First-principles data

Q: What does PET-OMat-S (machine-learned potential) give for TiCu4Al3 (P4/mmm)?
A: The volume of the unit cell (Z = 1) is 108.1 Å³ and the volume per atom is 13.51 Å³.

Q: What does PBEsol+D3 give for K6NCl3 (#225)?
A: The volume of the unit cell (40 atoms) is 1327 Å³ and the volume per atom is 33.18 Å³.

Q: What does HSE06 give for TaMoCoRh (#47)?
A: The volume of the unit cell is 56.16 Å³, the number of formula units Z is 1 and the volume per atom is 14.04 Å³.

Q: What does r²SCAN give for TaIrPtNi (#119)?
A: The volume of the unit cell is 114.6 Å³, the number of atoms in the cell is 8 and the volume per atom is 14.32 Å³.

Task: estimate the r2SCAN+rVV10 result for C11H13N5O4 (#4).
Answer: volume of the unit cell 578.8 Å³, number of atoms in the cell 66 and volume per atom 8.770 Å³

Q: What does HSE06+D3 give for BaBi2O4 (C2/m)?
A: The volume of the unit cell (Z = 4) is 510.7 Å³.

Task: estimate the r²SCAN result for YHf2B6 (#191).
Answer: volume of the unit cell 95.13 Å³ and number of atoms in the cell 9

Q: What does r²SCAN give for Sc5Ni2Si (I4/mcm)?
A: The volume of the unit cell is 593.3 Å³ and the number of atoms in the cell is 32.

Q: What does BLYP+D3(BJ) give for Cs2PoI6 (#225)?
A: The volume of the unit cell (36 atoms) is 1646 Å³ and the volume per atom is 45.71 Å³.

Task: estimate the r2SCAN+rVV10 result for SrAgO2 (#12).
Answer: volume of the unit cell (Z = 4) 242.8 Å³

Q: What does LDA give for RbSe3Br (R3m)?
A: The volume of the unit cell (hexagonal axes, Z = 3) is 487.6 Å³.

Q: What does r²SCAN give for RbAcTi2O6 (#20)?
A: The volume of the unit cell (Z = 4) is 532.8 Å³.